Computed values

PBEsol predicts that KTlBr₂ (space group P-3m1) has a unit cell volume (4 atoms) of 140.7 Å³.
r²SCAN predicts that MnFeNi4Cu2N2 (space group I4/mmm) (remark: not the ground state) has a unit cell volume (Z = 2) of 212.6 Å³.
SevenNet-0 (machine-learned potential) predicts that LaCu₂InO₄ (space group P-3m1) has a unit cell volume of 131.7 Å³ and a number of atoms in the cell of 8.
r²SCAN gives CaBi (space group P6₃/mmc) a unit cell volume of 138.9 Å³ and a number of formula units Z of 2.